- scheelite LuLF: PBEsol conventional cell volume (Z = 4) 274.8 Å³, volume per atom 11.45 Å³
- ScAsS3 (space group P21/m): rVV10 conventional cell volume (10 atoms) 220.2 Å³, volume per atom 22.02 Å³
- ClO$_{2}$F$_{3}$ (space group Imm2): r2SCAN+rVV10 conventional cell volume (12 atoms) 185.2 Å³
- Zr$_{3}$CoZn$_{2}$ (space group P4/mmm): r2SCAN+rVV10 (remark: not the ground state; doubtful) conventional cell volume 103.8 Å³, number of atoms in the cell 6
- Mn$_{2}$InN (space group P6$_{3}$/mmc): PBEsol (remark: not the ground state) conventional cell volume 95.19 Å³, number of formula units Z 2
- Ta$_{3}$VCu$_{2}$ (space group Amm2): PET-OMAD-S (machine-learned potential) conventional cell volume (Z = 2) 178.5 Å³
- Mo2C (space group P-3m1): PBE conventional cell volume (3 atoms) 37.70 Å³
- CeSF (space group P4/nmm): r2SCAN conventional cell volume 111.0 Å³, number of formula units Z 2